Computed values

compound & space group & case & functional & remark & thermoelectric power at 900 K and a carrier density of 1e+18 cm⁻³ [μV K⁻¹] & thermoelectric power at 900 K and a carrier density of 1e+19 cm⁻³ [μV K⁻¹] & thermoelectric power at 900 K and a carrier density of 1e+20 cm⁻³ [μV K⁻¹] & thermoelectric power at 900 K and a carrier density of 1e+21 cm⁻³ [μV K⁻¹] \\
\hline
B-V2O5 & C2/c & electrons & HSE06 + SOC & - & -758 & -560 & -363 & -173 \\
tetragonal strontium magnesium tungstate & - & p-type carriers & r2SCAN + SOC & - & 851 & 653 & 454 & 257 \\
TiLa$_{3}$As$_{5}$ & P6$_{3}$/mcm, no. 193 & p-type carriers & HSE06 + SOC & - & 24 & 24 & 23 & 18 \\
A-type promethia & - & p-type carriers & HSE & - & 864 & 666 & 469 & 281 \\
ZnO2 & Pa-3 & electrons & HSE06 + SOC & - & -837 & -639 & -440 & -240 \\
KH & Fm-3m & electrons & r2SCAN + SOC & - & -683 & -485 & -290 & -118 \\
Sn$_{2}$Pt$_{2}$NbY & Pmn2$_{1}$, no. 31 & p-type carriers & r2SCAN + SOC & The undoped crystal's own electrons and holes change the coefficient by 10 μV/K or more up to 10¹⁸ per cm³ at 600 K and up to 10¹⁹ at 900 K, and the second set's often at heavier doping and lower temperature too. Those values, of which some even have their sign reversed, hang on the gap, and on giving electrons and holes the same relaxation time. HSE06 gives these bands a gap of 0.93 eV & -29 & 267 & 285 & 122 \\
LaGaOSe2 & Pca21 & holes & r2SCAN + SOC & - & 639 & 442 & 256 & 120 \\